compound	space group	method	result
KBaPb<sub>6</sub>	Fm-3m	r2SCAN+rVV10	net moment per formula unit 0.00 μB
Nb<sub>2</sub>CuAl<sub>3</sub>	R-3m	r²SCAN	total spin moment 0.00 μB per formula unit